First-principles data

Task: estimate the DFT (LDA) result for orthorhombic CrAlF5 (chromium aluminum fluoride) [Immm].
Answer: total spin moment per formula unit 4.00 μB

Q: What does HISS give for cubic FePdRhGe (iron palladium rhodium germanide) [F-43m] (remark: doubtful: the run may have ended in a false, metastable or unconverged electronic or spin state; another spin order may be lower)?
A: The total spin moment per formula unit is 3.86 μB.